First-principles data

| compound | symmetry | system | functional | result | expt. |
|---|---|---|---|---|---|
| Ba8ZnGa2 | C2/m | - | r2SCAN | energy above hull 18 meV/atom; cohesive energy 2.34 eV/atom; states at Fermi level 0.75 per eV per atom; unenhanced Sommerfeld coefficient 19.6 mJ/(mol K²); density 4.48 g/cm³ | - |
| Hf2MnIr | Fm-3m | - | PBEsol | lowest optical phonon at the zone centre (negative if imaginary) 157.4 cm⁻¹; mean linear thermal expansion coefficient at 300 K 6.608 10⁻⁶/K; mean Grüneisen parameter at 300 K 1.680; heat capacity at constant pressure at 300 K 96.64 J/(mol K); entropy at 298.15 K 137.56 J/(mol K) | - |
| La3NiPd2Sn3 | P-62m | - | r2SCAN | vibrational entropy (50 K) 56.7 J/(mol K); vibrational entropy (100 K) 160.2 J/(mol K); vibrational entropy (200 K) 299.7 J/(mol K); vibrational entropy (298 K) 386.1 J/(mol K); vibrational entropy (600 K) 540.9 J/(mol K); vibrational entropy (1000 K) 655.2 J/(mol K) | - |
| orthorhombic Rh5CrTi6 | Cmmm | - | r2SCAN | energy above hull 11 meV/atom; cohesive energy 5.60 eV/atom; states at Fermi level 0.88 per eV per atom; unenhanced Sommerfeld coefficient 24.8 mJ/(mol K²); density 8.16 g/cm³ | - |
| hexagonal Al6CoGe2 | P-6 | -1.5% uniaxial strain along [11-20] | PBEsol+DMFT | electronic heat capacity coefficient γ 6.390 mJ/(mol K²) | - |
| trigonal Co2ZrP2 (11-20) surface | P-3m1 | 3.6 Å film | PBEsol+DMFT | electronic heat capacity coefficient γ 30.105 mJ/(mol K²) | - |
| orthorhombic Ir3Fe5 | Cmmm | - | r2SCAN | energy above hull 11 meV/atom; cohesive energy 5.76 eV/atom; states at Fermi level 0.30 per eV per atom; unenhanced Sommerfeld coefficient 5.60 mJ/(mol K²); density 13.46 g/cm³; formation energy with spin-orbit coupling -0.167 eV/atom | - |
| hexagonal Ga4RuCoSc3 | P-6 | - | r2SCAN | energy above hull 27 meV/atom; cohesive energy 4.45 eV/atom; states at Fermi level 0.48 per eV per atom; unenhanced Sommerfeld coefficient 10.17 mJ/(mol K²); density 6.47 g/cm³ | - |
| triclinic VNb4Ti | P-1 | - | r2SCAN | energy above hull 69 meV/atom; cohesive energy 5.79 eV/atom; states at Fermi level 1.32 per eV per atom; unenhanced Sommerfeld coefficient 18.66 mJ/(mol K²); density 7.53 g/cm³ | - |
| monoclinic AlIn3N4 | Cm | - | r²SCAN, harmonic, at constant volume | harmonic heat capacity at 298 K by r2SCAN 148.0 J/(mol K) | - |
| tetragonal ZnYLa2O | P4/mmm | - | r2SCAN | energy above hull 106 meV/atom; cohesive energy 4.59 eV/atom; states at Fermi level 0.71 per eV per atom; unenhanced Sommerfeld coefficient 8.40 mJ/(mol K²); density 6.21 g/cm³ | - |
| NaCl-type thallium bromide (TlBr) | - | - | r²SCAN+rVV10 | isochoric heat capacity (50 K) 39.6 J/(mol K); isochoric heat capacity (100 K) 46.8 J/(mol K); isochoric heat capacity (200 K) 49.0 J/(mol K); isochoric heat capacity (298 K) 49.6 J/(mol K); isochoric heat capacity (600 K) 49.8 J/(mol K); isochoric heat capacity (1000 K) 49.8 J/(mol K) | TlBr (Pm-3m): heat capacity 12.07 cal/(mol K) (298.15 K) |
| ZnTi2N3 | R3m | - | r²SCAN, harmonic, at constant volume | harmonic heat capacity at 298 K by r2SCAN 114.6 J/(mol K) | - |
| Cs2SbH | I4mm | - | r²SCAN+rVV10, harmonic, at constant volume | harmonic heat capacity at 298 K by r2SCAN 88.4 J/(mol K) | - |
| monoclinic SnAg2BaSe2S2 | C2 | - | r²SCAN+rVV10 | isochoric heat capacity (50 K) 92.8 J/(mol K); isochoric heat capacity (100 K) 144.8 J/(mol K); isochoric heat capacity (200 K) 180.0 J/(mol K); isochoric heat capacity (298 K) 189.6 J/(mol K); isochoric heat capacity (600 K) 196.8 J/(mol K); isochoric heat capacity (1000 K) 198.4 J/(mol K) | - |
| orthorhombic ZnSc2B2 | Cmmm | - | r2SCAN | energy above hull 90 meV/atom; cohesive energy 5.00 eV/atom; states at Fermi level 0.47 per eV per atom; unenhanced Sommerfeld coefficient 5.55 mJ/(mol K²); density 4.38 g/cm³ | - |
| ZrTiMn2Co2Ga2 | P-4m2 | 2 + 2 superlattice | PBEsol+DMFT | electronic heat capacity coefficient γ 109.36 mJ/(mol K²) | - |
| orthorhombic Ag3Pd3Mg2 | Pmmm | - | r2SCAN | energy above hull 13 meV/atom; cohesive energy 3.44 eV/atom; states at Fermi level 0.19 per eV per atom; unenhanced Sommerfeld coefficient 3.52 mJ/(mol K²); density 8.91 g/cm³ | - |
| monoclinic MoCu2O5 | C2/m | - | a learned potential, harmonic, at constant volume, without any electrons' part, on a structure that the potential relaxed and DFT didn't | harmonic heat capacity at 298 K by a learned potential 151.2 J/(mol K) | - |
| monoclinic PdLaKO3 | C2/m | - | r2SCAN | vibrational entropy (50 K) 13.2 J/(mol K); vibrational entropy (100 K) 46.8 J/(mol K); vibrational entropy (200 K) 110.4 J/(mol K); vibrational entropy (298 K) 159.0 J/(mol K); vibrational entropy (600 K) 255.0 J/(mol K); vibrational entropy (1000 K) 329.4 J/(mol K) | - |
| Zr2PN | P63/mmc | - | r2SCAN | energy above hull 101 meV/atom; cohesive energy 6.54 eV/atom; states at Fermi level 0.14 per eV per atom; unenhanced Sommerfeld coefficient 1.32 mJ/(mol K²); density 6.22 g/cm³ | - |
| SrAu2Ga2Sn | P-3m1 | - | r2SCAN | energy above hull 112 meV/atom; cohesive energy 3.35 eV/atom; states at Fermi level 0.37 per eV per atom; unenhanced Sommerfeld coefficient 5.22 mJ/(mol K²); density 9.04 g/cm³; formation energy with spin-orbit coupling -0.434 eV/atom | - |
| tetragonal GaInZn2Rh4 | P4/mmm | - | r2SCAN | energy above hull 6 meV/atom; cohesive energy 4.33 eV/atom; states at Fermi level 0.29 per eV per atom; unenhanced Sommerfeld coefficient 5.52 mJ/(mol K²); density 10.68 g/cm³ | - |
| CsErZnTe3 | Cmcm | - | r²SCAN+rVV10 | isochoric heat capacity (50 K) 84.6 J/(mol K); isochoric heat capacity (100 K) 125.4 J/(mol K); isochoric heat capacity (200 K) 142.8 J/(mol K); isochoric heat capacity (298 K) 146.4 J/(mol K); isochoric heat capacity (600 K) 148.8 J/(mol K); isochoric heat capacity (1000 K) 149.4 J/(mol K) | - |